With r2SCAN meta-GGA, we obtain for RuCo₂VTaTiCaSb₄ in R3m a cell volume (hexagonal axes) of 655.1 Å³, a number of formula units Z of 3 and a volume per atom of 19.85 Å³.